| Formula | Symmetry | Functional | Bulk elastic modulus [GPa] |
|---|---|---|---|
| Ca3Al2As4 | C2/c | DFT-r2SCAN | 55 |
| Sr6Bi3O | Cmc2_1 | r2SCAN+rVV10 | 27 |
| B2 TiFe | - | DFT-r2SCAN | 207 |
| Cs2PdO2 | Immm | BEEF-vdW | 44 |
| La2Ag4Al5 | Immm | DFT-r2SCAN | 78 |
| Y4Zr3O12 | P1 | DFT-r2SCAN | 176 |
| La3Ni7Ga2 | R-3m | DFT-r2SCAN | 112 |
| MgZr2 | R-3m | DFT-r2SCAN | 72 |